Calculated properties

At the r2SCAN+rVV10 level, Sr6NiRh intermetallic (space group C2/m) shows a log moment slope with log volume of 3.63 and a hydrostatic bulk modulus of 16.9 GPa. At the r2SCAN meta-GGA level, Sc4Mg3Sn intermetallic (space group R-3m) shows a log moment slope with log volume of 1.93 and a hydrostatic bulk modulus of 58.3 GPa. According to r2SCAN meta-GGA, Nb2FeGa3 (space group P63/mmc) has a log moment slope with log volume of 1.11 and a hydrostatic bulk modulus of 166 GPa. According to r2SCAN meta-GGA, Mn3Fe5 intermetallic (space group Cmmm) has a log moment slope with log volume of 0.88 and a hydrostatic bulk modulus of 117 GPa. At the r2SCAN meta-GGA level, O6RhTeZn (space group P-31c) shows a log moment slope with log volume of 0.08 and a hydrostatic bulk modulus of 140 GPa. According to r2SCAN meta-GGA, Ba2Rh4SnSb3 (space group P-4m2) has a log moment slope with log volume of 2.29 and a hydrostatic bulk modulus of 94.1 GPa. At the r2SCAN meta-GGA level, 4H-BaO3Ru (space group P63/mmc) shows a log moment slope with log volume of 3.24 and a hydrostatic bulk modulus of 107 GPa. According to r2SCAN meta-GGA, Ti6NbGa5 intermetallic (space group Immm) has a log moment slope with log volume of 7.04 and a hydrostatic bulk modulus of 128 GPa.